r2SCAN with the RPA's correction gives a neutral O vacancy (V$_{O}$) in Ir1 Na1 O2 in #166 an energy of a vacancy of O with the RPA's correction of 3.40 eV.